Within PBEsol+DMFT, FePdS2 in P-6m2 (at 4 GPa) is found to have an electronic heat capacity coefficient of 11.148 mJ/(mol K²).
Within PBEsol+DMFT, intermetallic TiAgCu in I4mm, No. 107 (same cell size and shape as ZrAgCu) is found to have an electronic heat capacity coefficient of 13.788 mJ/(mol K²).
Within PBEsol+DMFT, intermetallic YNiGa₂ in R3̄m, No. 166 is found to have an electronic heat capacity coefficient of 4.984 mJ/(mol K²).
VFeRhPt in Pmmm (+0.5% uniaxial strain along [001]) was studied in PBEsol+DMFT, where its electronic heat capacity coefficient equals 32.604 mJ/(mol K²).
hcp Pd in P63/mmc was studied in PBEsol+DMFT, where its electronic heat capacity coefficient equals 7.917 mJ/(mol K²). When Pd (Fm-3m) is measured, the Sommerfeld coefficient is 9.57 mJ/(mol K²).
The (1 1 0) facet of rhodium gallium oxide RhGaO₄ in I4₁md, No. 109 (11.2-Å-thick slab) was studied in PBEsol+DMFT, where its electronic heat capacity coefficient equals 10.026 mJ/(mol K²).
Within PBEsol+DMFT, AlCV₂ MAX phase (under uniaxial strain of +4.5% in the [11̄00] direction, other dimensions fixed) is found to have an electronic heat capacity coefficient of 6.968 mJ/(mol K²). As measured, unstrained AlCV2 (MAX phase, P63/mmc) has a Sommerfeld coefficient of 9.08 mJ/(mol K²) (low-temperature heat capacity).
Within PBEsol+DMFT, intermetallic Ni₈CuAu in C2/m, No. 12 is found to have an electronic heat capacity coefficient of 203.6 mJ/(mol K²).
the iron boride Fe₃B in Pnma, No. 62 (+2% (010) biaxial strain, out-of-plane dimension fixed) was studied in PBEsol+DMFT, where its electronic heat capacity coefficient equals 56.44 mJ/(mol K²).
Within PBEsol+DMFT, the hafnium vanadium nitride HfV₃N₄ in Pmm2, No. 25 is found to have an electronic heat capacity coefficient of 18.584 mJ/(mol K²).
Ba2Mn2FeCoP4 in C222 (at 6 GPa) was studied in PBEsol+DMFT, where its electronic heat capacity coefficient equals 21.49 mJ/(mol K²).
Within PBEsol+DMFT, intermetallic Ta₂MoPd in P4/mmm, No. 123 is found to have an electronic heat capacity coefficient of 7.940 mJ/(mol K²).